Ta2Pd intermetallic (Fmmm) by HSE06 → volume of the unit cell 200.8 Å³, number of formula units Z 4
Cu16NiFe7Sn8Se32 (Cm) by r²SCAN → unit cell volume 2930 Å³, number of formula units Z 2
Rh (Fm-3m) by PBE → conventional cell volume 56.19 Å³, number of atoms in the cell 4
uranium manganese carbide (UMnC2) (P4/nmm) by r²SCAN → unit cell volume (8 atoms) 94.96 Å³
Ca4SiTe2 (I-42d) by r²SCANh → unit cell volume (Z = 4) 817.9 Å³
BaFNSr (R3m) by PBEsol → unit cell volume (hexagonal axes) 245.1 Å³, number of formula units Z 3
Ta2Fe3Ir intermetallic (P6_3/mmc) by r²SCAN → conventional cell volume 169.2 Å³, number of atoms in the cell 12
Ta2V4O15 (P4/n) by r²SCAN → volume of the conventional unit cell (Z = 2) 531.7 Å³
C20H8F2Mn2O8S2 (P-1) by LDA → cell volume 493.2 Å³, number of formula units Z 1
InOBr (Pmmn) by optB86b-vdW → volume of the conventional unit cell 129.9 Å³, number of atoms in the cell 6
A15 PtV3 (Pm-3n) by PBEsol → unit-cell volume (Z = 2) 107.5 Å³, volume per atom 13.43 Å³
beta-In2Se3 by r²SCAN+rVV10 → cell volume (hexagonal axes) 381.3 Å³, number of formula units Z 3
chromium oxide (Cr3O) (P-31c) by PET-OMAD-S (machine-learned potential) → volume of the conventional unit cell 159.0 Å³, number of atoms in the cell 16
Heusler AlNi2Ta by PBEsol → unit cell volume 207.5 Å³, number of atoms in the cell 16
LaGaTeSe (Pm) by r²SCAN → unit-cell volume (8 atoms) 220.1 Å³
CNTa2W2 (P2/m) by MACE-MPA-0 (machine-learned potential) → cell volume V 77.53 Å³, number of atoms in the cell 6, volume per atom 12.92 Å³
actinium vanadium oxide (Ac3VO7) (P6_3) by r²SCAN → unit-cell volume (22 atoms) 362.8 Å³, volume per atom 16.49 Å³
zirconium molybdenum silicide (ZrMoSi) (Pnma) by r²SCAN → unit cell volume 202.3 Å³, number of atoms in the cell 12
Y2Ag2In3 (C2/m) by PBEsol → volume of the unit cell (Z = 2) 318.0 Å³
zinc mercury titanium oxide (ZnHgTi2O6) (R3) by r²SCAN → cell volume (hexagonal axes) 336.4 Å³, number of formula units Z 3
ordered AlSb0.2P0.2As0.6 (Cm) by PET-MAD-S 1.6 (machine-learned potential) → conventional cell volume 472.3 Å³, number of atoms in the cell 20
magnesium indium tin nitride (MgIn2SnN4) (I-42m) by r²SCAN+D3(BJ)-ATM → unit-cell volume (Z = 2) 234.6 Å³
tin platinum molybdenum sulfide (SnPtMo2S8) (P-6m2) by r²SCAN+D3(BJ) → conventional cell volume (12 atoms) 232.5 Å³
VWO4 (I41md) by r²SCAN+U → unit-cell volume (Z = 4) 262.1 Å³
C3GePb2SiSn (P1) by PET-OMAD-S (machine-learned potential) → conventional cell volume (Z = 1) 143.3 Å³, volume per atom 17.92 Å³
Ge2S3Sn (P3m1) by PBEsol → volume of the unit cell (Z = 1) 123.6 Å³
zinc cadmium telluride (ZnCd2Te3) (Cmc2_1) by PBEsol → volume of the unit cell (24 atoms) 760.4 Å³, volume per atom 31.68 Å³
SSeW (Cm) by GFN1-xTB (tight binding) (remark: doubtful: it relaxed to a cell whose proportions differ from the given one's by over 8%) → volume of the conventional unit cell (Z = 4) 212.9 Å³
Ba2RhTaO6 (Fm-3m) by r²SCAN → unit cell volume (Z = 4) 531.6 Å³
tantalum molybdenum carbide (Ta2MoC3) (P-3m1) by r²SCAN → volume of the unit cell (6 atoms) 65.42 Å³
Ca6AuGa5 intermetallic (Cmmm) by r²SCAN → unit cell volume 579.6 Å³, number of atoms in the cell 24
ordered Sn0.5Ge0.5O (P4/nmm) by r²SCAN+rVV10 → conventional cell volume (8 atoms) 123.4 Å³